| crystal | space group | case | functional | remark | result | expt. |
|---|---|---|---|---|---|---|
| Pb4Ir2Pt2C3N | Fmmm | - | DFT-PBEsol | without LO-TO splitting | highest optical phonon frequency at Γ 990 1/cm | - |
| ω-Ti | - | - | DFT-r2SCAN | - | average volume of titanium atoms by Bader partitioning 16.6 Å³ | - |
| Pt7Ag4 | C2/m, No. 12 | (100)-oriented surface, slab thickness = 8.9 Å | DFT-r2SCAN | - | DOS near E_F (about ±0.2 eV) 0.856 states/eV per atom | - |
| Cu2CoSiS4 | I-42m, No. 121 | - | DFT-r2SCAN | - | spacing between the uppermost valence band and the next one of like spin 0.41 eV | - |
| Sr4Rh2Au2CN | I4/mmm, No. 139 | - | DFT-r2SCAN | - | bulk modulus K 71 GPa | - |
| HoMg2Cu9 | P63/mmc | - | DFT-r2SCAN | - | cell volume per atom 14 Å³ per atom | - |
| interface between Gd and Si(001) | - | - | r2SCAN with HSE06 band edges | 4f levels left out | Schottky barrier Φ_n 0.09 eV; Schottky barrier Φ_p 1.03 eV | Gd on Si: Schottky barrier for electrons = 0.37 eV (n-type; contact is a silicide of the listed metal) |
| ZrZnAl4 | Cmmm, No. 65 | - | DFT-r2SCAN | - | 450 nm reflectance 68 %; 550 nm reflectance 65 %; 633 nm reflectance 65 %; 650 nm reflectance 65 % | - |
| AgCd2GaTe4 | I-42m, No. 121 | evaluated at temperature T = 300 K | r2SCAN+rVV10 | - | lattice contribution to the thermal conductivity 2.0 W/m·K; isotopically pure κ_ph 2.1 W/m·K; κ_ph with boundary scattering for 100 nm grains 1.1 W/m·K; phonon thermal diffusivity 1.6 mm²/s; constant-volume volumetric heat capacity ρc_v 1.24 MJ/(m³ K); anharmonic phonon linewidth as a percentage of phonon frequency (weighted by heat capacity) 3.0 | - |
| LaMoAl4 | Pmma, No. 51 | - | PET-OMat-S (machine-learned potential) | - | lowest ω_opt(Γ) (< 0 if imaginary) 80.87 1/cm | - |
| MgTiAgAu | F-43m | - | DFT-r2SCAN | - | 450 nm reflectance 41 %; 550 nm reflectance 47 %; 633 nm reflectance 49 %; 650 nm reflectance 49 % | - |
| Mn2Ni2Au | P4/mbm | - | SevenNet-l3i5 (machine-learned potential) | doubtful: it relaxed to a cell whose proportions differ from the given one's by over 8%; without LO-TO splitting | highest optical phonon frequency at Γ 222 1/cm | - |
| Sr2SCl2 | R-3m, No. 166 | - | vdW-DF3-opt2 | - | computed E_g^dir 4.015 eV | - |
| MnAu4Al2 | I4/mmm, No. 139 | - | DFT-r2SCAN | - | ρλ along the worst axis 13.9 ×10⁻¹⁶ Ω m² | - |
| CsK2AgO2 | I4/mmm | - | r2SCAN+rVV10 | - | formation energy -1.1 eV atom⁻¹ | - |
| HfNb2Mo3 | P4/mmm, No. 123 | - | DFT-r2SCAN | - | DOS at the Fermi level 1.00 per eV per atom | - |
| GdFeO3-type BiMnO3 | - | (001)-oriented surface, slab thickness = 10.8 Å | DFT-PBEsol | - | surface energy σ 0.8 J m-2 | - |
| Ba2TiOS3 | Immm, No. 71 | - | MACE-MPA-0 (machine-learned potential) | without LO-TO splitting | highest optical phonon frequency at Γ 322 1/cm | - |
| Sr3EuRhO6 | R-3c | at 300 K | DFT-r2SCAN | - | frequency ω at which the normalized cumulative κ_L reaches 50% 64 1/cm; frequency ω at which the normalized cumulative κ_L reaches 90% 163 1/cm | - |
| Ti4V2Mo5 | P-1 | - | DFT-r2SCAN | - | C44 50.6 GPa; C55 65.0 GPa; C66 67.0 GPa; C14 3.8 GPa; C15 -1.6 GPa; C16 5.3 GPa | - |
| Ag2Cu2TiS4 | I-42m | - | DFT-r2SCAN | - | valence-band separation E_v1 − E_v2 0.06 eV | - |
| Nb4Mo8IrRh3 | Cm | +3% biaxial strain in the (001) plane | DFT-HSE06 | - | computed band gap 0.0 eV | - |
| Sr2InGa7 | P-4m2 | - | DFT-r2SCAN | - | electric field gradient V_zz at Sr 1.86 ×10²¹ V/m²; Sr quadrupolar asymmetry parameter η_Q 0.09; magnitude of C_Q(Sr) 13.7 MHz; highest nuclear quadrupole resonance frequency of strontium 2.28 MHz; electric field gradient V_zz at In -9.79 ×10²¹ V/m²; In quadrupolar asymmetry parameter η_Q 0.00 | - |
| Gd2SiO5 | C2/c, No. 15 | - | DFT-HSE06 | - | ε_inf 3.28; refr. index 1.81; optical anisotropy Δn 0.034; normal-incidence reflectance below the band gap 0.083; high-frequency polarizability α_∞ 11.5 Å³ per formula unit | Gd2SiO5 (P21/c): refractive index = 1.85 (emission peak 430 nm) |
| ScTi5 | P-62m, No. 189 | - | PET-OMAD-S (machine-learned potential) | - | bulk modulus K 90 GPa | - |
| NiSi(111)/InGaP2(100) [zincblende (110)], fit 2 | - | - | r2SCAN+rVV10 with HSE06 band edges | this method failed a lab check: a barrier's change between two metals on one substrate | Schottky barrier Φ_n 1.08 eV; Schottky barrier Φ_p 0.696 eV | - |
| Ba3MgIn2 | P4/mmm, No. 123 | - | DFT-r2SCAN | - | average Ba Bader charge 1.06 e; average Mg Bader charge -0.75 e; average In Bader charge -1.21 e | - |
| K4TcO4 | C2/m, No. 12 | - | r2SCAN shifted to the HSE06 gap | - | computed optical absorption onset relative to E_g 0.39 eV; absorption threshold for vertical transitions at α = 10 μm⁻¹ 4.67 eV; linear absorption coefficient (direct transitions, 589 nm) 0.0095 per μm; ideal solar cell efficiency for a 0.5 μm thick absorber with direct absorption only 6.0 % | - |
| PtOF2 | Pca21 | sheet, 1 layer | SevenNet-l3i5+D3(BJ) (machine-learned potential) | - | cleavage energy 0.1 J m-2 | - |
| stannite CuZn2InS4 | - | holes | HSE06+SOC | - | absolute Seebeck coefficient S(T = 300 K) at doping level N = 1e+18 cm⁻³ 574 uV/K; absolute Seebeck coefficient S(T = 300 K) at doping level N = 1e+19 cm⁻³ 378 uV/K; absolute Seebeck coefficient S(T = 300 K) at doping level N = 1e+20 cm⁻³ 197 uV/K; absolute Seebeck coefficient S(T = 300 K) at doping level N = 1e+21 cm⁻³ 77 uV/K | - |
| defect chalcopyrite CoGa2S4 | - | evaluated at temperature T = 300 K | DFT-r2SCAN | - | lattice contribution to the thermal conductivity along a within one grain of size 100 nm 6.6 W/m·K; lattice contribution to the thermal conductivity along b within one grain of size 100 nm 6.6 W/m·K; lattice thermal conductivity along the c axis within a single 100 nm grain 8.3 W/m·K | - |
| Sr4Te3 | R-3m | -0.8% uniaxial strain along [1-100] | GAM | - | cell volume per atom 43 Å³ per atom | - |